Simulation summary

Crystal, Symmetry, System, Functional, Remark, Result
Cu4Ge3SiO12, Pmm2, -, r2SCAN+rVV10 and HSE06, signs depend on the cell's orientation, piezoelectric modulus d15 -1.0 pC/N; piezoelectric modulus d24 0.5 pC/N; piezoelectric modulus d31 0.0 pC/N; piezoelectric modulus d32 -0.2 pC/N; piezoelectric modulus d33 0.0 pC/N
Mg9InGa2, P4/mmm, -, DFT-r2SCAN, -, Ga 4p PDOS per atom integrated over occupied states 3.5; DOS-weighted average of E − E_F over occupied Ga 4p states -2.43 eV
Cu2OF2, Fddd, -, r2SCAN+U, -, total magnetic moment per atom 0.0 μB/atom
La6CoPd2, P2_1/c, -, DFT-r2SCAN, -, magnetic moment on the cobalt atom 0.13 Bohr magnetons
Ba4Mo3O10, C2/m, -, r2SCAN+U, -, mass density 6.70 g cm⁻³
LiSr2AgSe2F2, P-4m2, -, DFT-HSE06, -, total magnetic moment per atom 0.0 μB/atom
Sc3MgIr2, P4/mmm, (001) surface, DFT-r2SCAN, -, surface energy σ 1.0 J/m2
Tl2Se3 (thallium(III) selenide), C2/c, mobile electrons, HSE06 + spin-orbit coupling, -, max. power factor/τ (T = 300 K) 12 ×10¹⁰ W/(m K² s); max. power factor/τ (T = 600 K) 37 ×10¹⁰ W/(m K² s); max. power factor/τ (T = 900 K) 64 ×10¹⁰ W/(m K² s)
W56N39Zr5 glass, -, -, DFT-r2SCAN, a learned potential made the glass, 300 K resistivity by the Kubo-Greenwood (KG) method 280 μΩ·cm
Sc4RhZn3, P4/mmm, -, DFT-r2SCAN, -, ρλ product along the least favorable axis 13.7 ×10⁻¹⁶ Ω m²
HoAl3, R-3m, -, DFT-r2SCAN, -, bare conduction-electron plasma energy E_p 4.30 eV; ħω of the lowest plasmon 15.13 eV; fraction of incident sunlight absorbed by an opaque specimen 38 %; luminous transmittance of a 10 nm thick film 14 %; spectral width of the hyperbolic regime 0.00 eV; average interband ε₂ between 800 and 2500 nm 36
EuIrGeH, P4/nmm, -, DFT-r2SCAN, -, density of states at the Fermi energy including spin-orbit interaction 0.90 per eV per atom
C14H22N2Sn, Cmcm, -, r2SCAN+rVV10, -, N 2p PDOS per atom integrated over occupied states 3.7; barycentre of the filled part of the N 2p band referenced to the valence band edge E_v -4.93 eV; H 1s PDOS per atom integrated over occupied states 0.6; barycentre of the filled part of the H 1s band referenced to the valence band edge E_v -6.30 eV; Sn 5s PDOS per atom integrated over occupied states 1.7; barycentre of the filled part of the Sn 5s band referenced to the valence band edge E_v -5.10 eV
Mg4RhPt3, P4/mmm, -, DFT-r2SCAN, -, atomic volume 15 A^3/atom
ZrNi2In5, C2/m, "cobalt at the nickel position, 1 out of 8", DFT-r2SCAN, -, density of states N(E) averaged over approximately E_F ± 0.4 eV 0.407 states/eV per atom
Ti5Pt4Zn, P4/mmm, -, DFT-r2SCAN, -, maximum local spin magnetic moment μ_spin within a sphere 0.72 Bohr magnetons
Na2PtO2, Immm, calculated at 600 K, DFT-r2SCAN, -, frequency at 50% cumulative lattice thermal conductivity 88 cm^-1; frequency at 90% cumulative lattice thermal conductivity 198 cm^-1
ordered Mg1.5Zn0.5In, P4/mmm, -, DFT-r2SCAN, -, NN Mg–Zn separation 2.85 Å; smallest indium–indium separation d_min 3.16 Å; smallest magnesium–magnesium separation d_min 3.16 Å
YCo4B(11-23), P6/mmm, -, DFT-r2SCAN, -, surface energy σ 2.2 J/m2
CsCl-type nickel monoaluminide, -, yttrium dissolved at low concentration, DFT-r2SCAN, it replaces Al, E_sol at the solubility limit 1.83 eV; solute-induced volume change 14.8 Å³ per solute atom
Cu2SrCaMg2Si2N6, C2, -, DFT-HSE06, -, avg. NN distance at the Cu site (3 neighbors) 2.147 Å
HoYCu2O4, P-3m1, -, DFT-r2SCAN, -, electron effective mass 0.81 m0
LaMg5Ir2, Immm, neutral magnesium vacancy, DFT-r2SCAN, -, change in net magnetic moment per vacancy 0.00 Bohr magnetons
orthorhombic palladium diselenide, -, -, revPBE+D3, -, enthalpy of formation -0.3 eV/atom
CuAgZnGeS4, I-4, "+3.38% shear, axes [110] and [001]", DFT-PBEsol, without LO-TO splitting, ω_max(Γ) 363 cm^-1
GeSiTe3, P-31m, -, r2SCAN+rVV10, -, mean on-site force constant Φ_ii of Ge 58 N/m; mean on-site force constant Φ_ii of Si 195 N/m; mean on-site force constant Φ_ii of Te 90 N/m
74SiO2-26CaO glass (mol%), -, -, r2SCAN+rVV10, a learned potential made the glass, ρ 2.568 g cm⁻³; E-modulus 71.161 GPa; mean coordination of the cations 4.475; avg. bond length 1.874 Å; ΔE_f -3.075 eV/atom
Hf3ScSb2, P-4m2, -, DFT-r2SCAN, -, atomic volume 22 A^3/atom
β-strontium cyanamide, R-3m, "sulfur at the nitrogen position, under the most favorable growth conditions for the defect", r2SCAN with HSE06 band edges, -, defect formation energy E^f for a mid-gap Fermi level 3.56 eV
Zr3V, Cmcm, on the lattice of Nb3V, vdW-DF2, -, density of states N(E) averaged over approximately E_F ± 0.2 eV 1.243 states/eV per atom
ZrSn5Ga2O2, Amm2, -, TM, doubtful: it includes the strain energy of another functional's geometry, enthalpy of formation -0.6 eV/atom
K3LaBr6(11-20), R-3, film thickness 8.2 Å, DFT-HSE06, -, computed minimum direct band gap 5.277 eV